{"formula": "monoclinic Mn₂NbS₆", "sg": "C2/m, #12", "xc": "r2SCAN+rVV10", "exfoliation energy [meV/Å²]": 21.5, "exfoliation energy without the dispersion term [meV/Å²]": 3.81}
{"formula": "Rb6PtSn", "sg": "Amm2", "xc": "r²SCAN", "calculated band gap with spin-orbit coupling [eV]": 0.00}
{"formula": "monoclinic ordered Hf₀.₅Ti₀.₅Se₂", "sg": "C2/m, #12", "xc": "r2SCAN+rVV10", "volume [Å³ per atom]": 24}
{"formula": "tetragonal Cd₃SiO₅", "sg": "P4/nmm, #129", "case": "chlorine substitutional on oxygen (Cl_{O}), crystallographic site 2c, frac. coords. [0.25, 0.25, 0.89]", "xc": "DD-RSH-CAM", "remark": "further charges may be stable", "transition level above valence band (+1/0) [eV]": 3.71, "transition level below conduction band (+1/0) [eV]": 0.02}
{"formula": "chalcopyrite CuGaTe₂", "case": "copper interstitial (Cuᵢ)", "xc": "r2SCAN+rVV10 with HSE06 band edges", "emission width at 300 K (hole capture at charge 0) [eV]": 0.29}
{"formula": "trigonal BaAg₂MnV₂O₈", "sg": "P-3, #147", "xc": "r2SCAN+U", "other spins edge below the valence band top [eV]": 0.69, "other spins edge above the conduction band bottom [eV]": 0.06}
{"formula": "BOF", "sg": "Cm", "xc": "r2SCAN+rVV10 and r2SCAN", "hole Frohlich coupling": 2.74, "mean longitudinal polar phonon [meV]": 141}
{"formula": "trigonal NiCuAl₄", "sg": "P-3m1, #164", "xc": "r²SCAN", "density of states within about 0.2 eV of the Fermi level [states/eV per atom]": 0.329}